First-principles data

TiIr3(100) (Pm-3m) deposited on SnF3(100) (Fm-3m) by r2SCAN+rVV10 => smallest cross-interface atomic separation 1.96 angstrom, interface dipole Δ -0.70 eV
rhombohedral Bi2PtSe [R-3m, rhombohedral] by r2SCAN+rVV10 => elastic constant C11 108 GPa, elastic constant C12 58.4 GPa, elastic constant C13 79.8 GPa, elastic constant C33 128 GPa, elastic constant C44 36.7 GPa, elastic constant C14 19.6 GPa
orthorhombic Ga2NiEr [Cmcm, orthorhombic] by DFT-r2SCAN => bulk modulus B0 107 GPa
ScBi [P63/mmc] by r2SCAN+rVV10 => calculated band gap with SOC 0.00 eV